Calculated properties

r2SCAN predicts that Sn5In2V3 (space group Amm2, No. 38) has a unit-cell volume of 4014 Å³ and a number of atoms in the cell of 160. PBEsol gives Ga5BAs6 (space group Pmm2) a unit cell volume (Z = 1) of 252.0 Å³ and a volume per atom of 21.00 Å³. HSE06 predicts that Al2GaInBP5 (space group Cm, No. 8) has a volume of the conventional unit cell (20 atoms) of 386.0 Å³. MEAM (force field) predicts that MoPt2-type Ni2V (remark: doubtful: it relaxed to a cell whose proportions differ from the given one's by over 8%) has a unit cell volume of 72.85 Å³ and a number of formula units Z of 2. MS2 gives D019 Fe3Ge a unit-cell volume of 93.59 Å³ and a number of formula units Z of 2. r2SCAN gives VSO4 (space group Cmcm, No. 63) a cell volume V (24 atoms) of 274.6 Å³. vdW-DF3-opt1 gives Y6Ru4AgAu (space group I4/mmm) a volume of the unit cell (24 atoms) of 487.0 Å³. r2SCAN gives Ag2HgGeSe2S2 (space group Pc) a unit cell volume of 395.8 Å³ and a number of formula units Z of 2. PBEsol predicts that Ti3NbSi3Ge (space group Pm, No. 6) has a volume of the conventional unit cell of 118.7 Å³ and a number of formula units Z of 1. HSE06 gives GaInN2 (space group I-42d, No. 122) a unit cell volume of 212.2 Å³ and a number of formula units Z of 4. r2SCAN gives CaAg4P2 (space group R-3m) a conventional cell volume (hexagonal axes) of 395.0 Å³ and a number of formula units Z of 3. r2SCAN+D4 predicts that TaNb8C3P5SBr (space group P3m1) has a unit-cell volume (Z = 1) of 287.7 Å³.